Crystal  Space group  Functional  Remark  Magnetic moment [μB/formula unit]
Lu2AgGa  Fm-3m  r2SCAN  -  0.00
MoReSnS<sub>6</sub>  P3m1, trigonal  LDA  another spin order may be lower  0.53
ZrSrSi  I4/mmm, tetragonal  r2SCAN  -  0.00
InTl<sub>2</sub>KCl<sub>4</sub>  Fmm2, orthorhombic  r2SCAN+rVV10  -  0.00
Zn<sub>3</sub>Co<sub>3</sub>As<sub>4</sub>O<sub>16</sub>  P2<sub>1</sub>/c, monoclinic  r2SCAN+U  -  0.00
SrGe<sub>2</sub>OF<sub>4</sub>  I4/mmm, tetragonal  r2SCAN  -  0.00
GaCuMn  P6<sub>3</sub>/mmc, hexagonal  r2SCAN  -  0.00
AlWSi  P3<sub>2</sub>12, trigonal  r2SCAN  -  0.00
RhVHf<sub>2</sub>  P4/mmm, tetragonal  r2SCAN  -  0.00
CrPt2Sn  Fm-3m  PBEsol+SOC  not the ground state  3.59
GeSi<sub>2</sub>  C222<sub>1</sub>, orthorhombic  r2SCAN+rVV10  -  0.00
Al<sub>2</sub>NiCo  P4mm, tetragonal  PBEsol  another spin order may be lower  0.63
CuNi<sub>2</sub>Co<sub>5</sub>  P3m1, trigonal  PBE  another spin order may be lower  9.38
Fe<sub>3</sub>MnGe<sub>4</sub>  R3, rhombohedral  r2SCAN  -  8.90
MnSb  P6<sub>3</sub>/mmc, hexagonal  r2SCAN  -  3.31
ZnAgMn<sub>6</sub>N<sub>2</sub>  P4/mmm, tetragonal  PBEsol  another spin order may be lower  10.55